Calculated properties

[r2SCAN+D3(BJ)] BiSBr (P21/m): cell volume (6 atoms) = 186.5 Å³
[rigid-ion Morse (force field)] Mg4SnSiO8 (P2/m): cell volume = 143.8 Å³, number of atoms in the cell = 14, volume per atom = 10.27 Å³
[DFT (r2SCAN)] orthorhombic PtPd3SiGe3 (No. 44): cell volume = 247.0 Å³, number of formula units Z = 2
[r2SCAN+rVV10] triclinic Bi3TlTe2I6 (No. 2): cell volume (24 atoms) = 985.7 Å³
[r2SCAN+rVV10] hexagonal InNiY (No. 189): cell volume = 177.9 Å³, number of formula units Z = 3
[DFT (r2SCAN)] trigonal GaSnAgF6 (No. 149): cell volume (9 atoms) = 135.8 Å³
[PET-OMAD-S (machine-learned potential)] Pb2SnS2Te (I4mm): cell volume (12 atoms) = 347.0 Å³
[PET-OMAD-S (machine-learned potential)] cubic InCuPdHf (No. 216): cell volume = 264.9 Å³, number of formula units Z = 4
[rev-vdW-DF2] orthorhombic WVTi2Si8 (No. 21): cell volume = 325.9 Å³, number of atoms in the cell = 24
[r2SCANh] Bi3ScNb12O36 (Cm): cell volume = 1299 Å³, number of atoms in the cell = 104, volume per atom = 12.49 Å³
[PET-OMAD-S (machine-learned potential)] Ba2Zn2SiSn (P-6m2): cell volume (6 atoms) = 169.6 Å³
[DFT (PBEsol)] triclinic ZnCd2MgTeSe3 (No. 1): cell volume = 220.1 Å³, number of atoms in the cell = 8
[DFT (r2SCAN)] Ag2CdHfSSe3 (Amm2): cell volume (Z = 4) = 867.8 Å³
[PBE+D3(BJ)] rhombohedral InSbTe3 (No. 160): cell volume (hexagonal axes) = 458.1 Å³, number of formula units Z = 3, volume per atom = 30.54 Å³
[PET-MAD-S 1.6 (machine-learned potential)] MgBe4SSe4 (I-4m2): cell volume = 363.7 Å³, number of atoms in the cell = 20, volume per atom = 18.19 Å³
[rMS-RPBEl] CaPdP (P63/mmc): cell volume = 122.7 Å³, number of atoms in the cell = 6, volume per atom = 20.46 Å³